DFT results

Cu<sub>6</sub>CrO<sub>8</sub> (Fm-3m), temperature: 300
functional: Boltzmann equation in r²SCAN+U
mean phonon Γ/ω (r2SCAN+U, 300 K): 1.4 %

Sr<sub>9</sub>Ni<sub>7</sub>O<sub>21</sub> (R-3c), temperature: 300
functional: Boltzmann equation in r²SCAN+U
mean phonon Γ/ω (r2SCAN+U, 300 K): 8.4 %